DFT results

1. Ca2LiPd3 (space group #166): DFT (r2SCAN) colour CIELAB (L*) 76, colour CIELAB (a*) -1, colour CIELAB (b*) 0.00, colour CIELAB (C*) 1
2. Co3In2S2 (space group R-3m): DFT (r2SCAN) colour CIELAB (L*) 73, colour CIELAB (a*) 2, colour CIELAB (b*) 5, colour CIELAB (C*) 5
3. Pd4PtSn10 (space group #166): DFT (r2SCAN) colour CIELAB (L*) 85, colour CIELAB (a*) -3, colour CIELAB (b*) 2, colour CIELAB (C*) 4
4. La2IrZn7 (space group P-4m2): DFT (r2SCAN) colour CIELAB (L*) 81, colour CIELAB (a*) 1, colour CIELAB (b*) 4, colour CIELAB (C*) 4
5. Ti2Ir2PdCuAl2 (space group P-4m2): DFT (r2SCAN) colour CIELAB (L*) 74, colour CIELAB (a*) 0.00, colour CIELAB (b*) 9, colour CIELAB (C*) 9
6. GaRhTa (space group #189): DFT (r2SCAN) colour CIELAB (L*) 79, colour CIELAB (a*) 0.00, colour CIELAB (b*) 0.00, colour CIELAB (C*) 0.00
7. PdCu8 (space group I4/mmm): DFT (r2SCAN) colour CIELAB (L*) 84, colour CIELAB (a*) 2, colour CIELAB (b*) 7, colour CIELAB (C*) 7
8. Al6Ga2Ni (space group #189): DFT (r2SCAN) colour CIELAB (L*) 87, colour CIELAB (a*) 3, colour CIELAB (b*) -2, colour CIELAB (C*) 4
9. CuLaRhSn2 (space group #11): DFT (r2SCAN) colour CIELAB (L*) 73, colour CIELAB (a*) -1, colour CIELAB (b*) 6, colour CIELAB (C*) 6
10. ZrCd3 (space group Pm-3m): DFT (r2SCAN) colour CIELAB (L*) 70, colour CIELAB (a*) 0.00, colour CIELAB (b*) 4, colour CIELAB (C*) 4
11. TiNbFe4 (space group F-43m): DFT (r2SCAN) colour CIELAB (L*) 81, colour CIELAB (a*) -1, colour CIELAB (b*) 4, colour CIELAB (C*) 4
12. Sc2SbP (space group R-3m): DFT (r2SCAN) colour CIELAB (L*) 69, colour CIELAB (a*) 0.00, colour CIELAB (b*) -6, colour CIELAB (C*) 6
13. MgSi3Y (space group #63): DFT (r2SCAN) colour CIELAB (L*) 80, colour CIELAB (a*) 2, colour CIELAB (b*) 8, colour CIELAB (C*) 8
14. Au2Sc2Zn15 (space group #166): DFT (r2SCAN) colour CIELAB (L*) 79, colour CIELAB (a*) 1, colour CIELAB (b*) -3, colour CIELAB (C*) 3
15. AgCu4Mg5 (space group #123): DFT (r2SCAN) colour CIELAB (L*) 92, colour CIELAB (a*) -4, colour CIELAB (b*) 0.00, colour CIELAB (C*) 4
16. Ga7Ni5Y (space group #44): DFT (r2SCAN) colour CIELAB (L*) 74, colour CIELAB (a*) 1, colour CIELAB (b*) 0.00, colour CIELAB (C*) 1